DFT results

[r²SCAN+U+rVV10] LiTl2FeCl6 in P4/mbm: density = 4.84 g/cm³, energy above competing phases = 26 meV/atom
[DFT-r2SCAN] Th6Mn23-type Hf6Co23: density = 10.84 g/cm³, energy above competing phases = -26 meV/atom, cohesive energy = 5.28 eV/atom, states at Fermi level = 0.69 per eV per atom
[DFT-r2SCAN] KZnInBrCl3 in Pnma: density = 3.10 g/cm³, energy above competing phases = 8 meV/atom, cohesive energy = 2.89 eV/atom
[DFT-r2SCAN] ScRh3Tl2 in P-3m1: density = 12.37 g/cm³, cohesive energy = 4.49 eV/atom, states at Fermi level = 0.49 per eV per atom
[r²SCAN+rVV10] WPoOCl6 in C2: density = 4.41 g/cm³, energy above competing phases = 47 meV/atom, cohesive energy = 3.57 eV/atom
[DFT-r2SCAN] Ti3Mn3BP2 in P-62m, no spin: density = 6.09 g/cm³, cohesive energy = 4.95 eV/atom, states at Fermi level = 0.13 per eV per atom
[DFT-PBEsol] Li in Im-3m, -3% biaxial strain in the (001) plane: density = 0.571 g/cm³, mean distance to the nearest neighbour = 2.976 Å, shortest distance from Li to its first shell of neighbours = 2.976 Å, longest distance from Li to its first shell of neighbours = 2.976 Å, strain normal to the (001) plane = 5.923 %; vs experiment: unstrained Li (bc cubic, Im-3m): density = 0.534 g/cm³ (293 K)
[DFT-r2SCAN] B1 NaBr: density = 3.24 g/cm³, cohesive energy = 3.01 eV/atom; vs experiment: density = 3.205 g/cm³ (cubic, 290.65 K), cohesive energy = 2.95 eV per atom
[DFT-r2SCAN] Sc2Pt3Zn in P2_1/m: density = 11.77 g/cm³, energy above competing phases = 95 meV/atom, cohesive energy = 5.47 eV/atom, states at Fermi level = 0.46 per eV per atom
[DFT-PBE] TiTcP in Pnma: density = 6.89 g/cm³, energy above competing phases = 81 meV/atom, cohesive energy = 6.15 eV/atom, states at Fermi level = 0.63 per eV per atom
[DFT-r2SCAN] YZnPO in R-3m: density = 5.09 g/cm³, energy above competing phases = -38 meV/atom, cohesive energy = 5.04 eV/atom
[DFT-PBEsol] HgBeS2 in R3m: density = 5.896 g/cm³, mean distance to the nearest neighbour = 2.193 Å, lattice constant a = 3.732 Å, lattice constant c = 19.18 Å, mean distance from the Be site to its 4 nearest neighbours = 2.188 Å
[DFT-r2SCAN] LaIr3B2 in P6/mmm: density = 14.70 g/cm³, cohesive energy = 6.99 eV/atom, states at Fermi level = 0.31 per eV per atom
[DFT-r2SCAN] RbSbOF4 in P-1: density = 3.94 g/cm³, cohesive energy = 3.97 eV/atom
[DFT-r2SCAN] MgIr in Pm-3m: density = 12.19 g/cm³, cohesive energy = 4.71 eV/atom, states at Fermi level = 0.75 per eV per atom
[DFT-PBE] LiAuS in P4_2/ncm: density = 6.79 g/cm³, cohesive energy = 3.29 eV/atom